{"compound": "tetragonal Sc3InGa2", "space_group": "P4/mmm", "method": "r2SCAN", "magnitude of C_Q(Ga) [MHz]": 35.5, "highest NQR transition frequency for Ga [MHz]": 17.7}
{"compound": "tetragonal Rb5CuO2Te", "space_group": "P4/mmm", "method": "r²SCAN+rVV10", "magnitude of C_Q(O) [MHz]": 3.46, "highest NQR transition frequency for O [MHz]": 1.04, "main component V_zz of the EFG tensor at Te [×10²¹ V/m²]": 1.19, "EFG asymmetry parameter η at the Te site": 0.00}